Formula	Space group	Theory	Net moment [μB per atom]
orthorhombic Cs₂CoPd₂S₄	Fmmm	r2SCAN+rVV10	0.00
tetragonal Sc₉ZrIn₂	P4/mmm	r²SCAN	0.00